Calculated properties

Compound  Symmetry  Functional  Remark  Linear EO (Pockels) coefficient r33 [pm/V]  Linear EO (Pockels) coefficient r11 [pm/V]  Linear EO (Pockels) coefficient r22 [pm/V]  Linear EO (Pockels) coefficient r13 [pm/V]  Linear EO (Pockels) coefficient r41 [pm/V]  Linear EO (Pockels) coefficient r51 [pm/V]
InNb₃(PO₄)₆  #146  DFT (r2SCAN)  signs depend on the cell's orientation  2.33  1.33  -0.78  -0.64  -0.14  -0.10